Calculated properties

Within PET-OMat-S (machine-learned potential), HfN4NbTi2 in C2/m is found to have a volume of the unit cell (Z = 2) of 168.4 Å³.
Within rMS-RPBEl, NiAgPd2In2 in P3m1 is found to have a volume of the unit cell (6 atoms) of 97.47 Å³ and a volume per atom of 16.25 Å³.
Within DFT-PBEsol, Li2TaNbO6 in P4/mmm is found to have a volume of the unit cell (10 atoms) of 121.2 Å³.
rhombohedral Al4C3 in R-3m was studied in DFT-PBEsol, where its volume of the unit cell (hexagonal axes) equals 241.0 Å³ and its number of formula units Z equals 3.
InN2Sc in R-3m was studied in rVV10, where its volume of the unit cell (hexagonal axes) equals 149.3 Å³ and its number of formula units Z equals 3.
C6N4 in P-43m was studied in rev-vdW-DF2, where its volume of the unit cell equals 130.7 Å³ and its number of atoms in the cell equals 20.
As7P5Ru3 in P1 was studied in DFT-PBEsol, where its volume of the unit cell equals 259.4 Å³ and its number of formula units Z equals 1.
CoW in Pmma was studied in RPBE, where its volume of the unit cell (Z = 2) equals 53.38 Å³ and its volume per atom equals 13.34 Å³.
Within DFT-PBEsol, ordered AlAs0.25Sb0.75 in Pc is found to have a volume of the unit cell of 441.8 Å³ and a number of atoms in the cell of 16.
NiAs-type CrTe in P63/mmc was studied in PET-OMat-S (machine-learned potential), where its volume of the unit cell (4 atoms) equals 93.10 Å³.
Within DFT-r2SCAN, L10 CoPd is found to have a volume of the unit cell of 26.24 Å³ and a number of formula units Z of 1.
As12Sb4Si7Zn8Zr in P1 was studied in r2SCANh, where its volume of the unit cell (32 atoms) equals 738.9 Å³.